Calculated properties

When Zn2Ti3O8 (P4332) is calculated with r2SCAN+U, the calculated minimum direct energy gap is 3.26 eV. We ran HSE06 on TlGeICl₂ (Cm) and found that its calculated minimum direct energy gap is 1.15 eV, its calculated SOC-corrected band gap is 1.12 eV and its calculated SOC-corrected minimum direct gap is 1.12 eV.